MoNiP (Pnma) was studied in DFT-r2SCAN, where its density of states at the Fermi level equals 0.70 per eV per atom.
Within DFT-r2SCAN, body-centered cubic Th is found to have a density of states at the Fermi level of 1.40 per eV per atom.
Within DFT-r2SCAN, TiPd2Ag (P4/mmm) is found to have a density of states at the Fermi level of 0.57 per eV per atom.
ZrNb3Fe8 (R3m) was studied in DFT-r2SCAN, where its density of states at the Fermi level equals 0.85 per eV per atom.
Within DFT-r2SCAN, Sr2ScAu4Ga3 (P-4m2) is found to have a density of states at the Fermi level of 0.45 per eV per atom.
Within DFT-r2SCAN, MgZr3Ti2 (P4/mmm) is found to have a density of states at the Fermi level of 1.01 per eV per atom.
Within DFT-r2SCAN, Ta3Mn8Ga (P3m1) is found to have a density of states at the Fermi level of 0.58 per eV per atom.
Y6CO3N2 (C2/m) was studied in DFT-r2SCAN, where its density of states at the Fermi level equals 0.19 per eV per atom.
Within DFT-r2SCAN, Ti13Rh8Al9 (R3m) is found to have a density of states at the Fermi level of 0.21 per eV per atom.
TaP2 (C2/m) was studied in DFT-r2SCAN, where its density of states at the Fermi level equals 0.048 per eV per atom.
CuGa2Al (P21/m) was studied in DFT-r2SCAN, where its density of states at the Fermi level equals 0.27 per eV per atom.
Within DFT-r2SCAN, Hf5TaC4 (C2/m) is found to have a density of states at the Fermi level of 0.50 per eV per atom.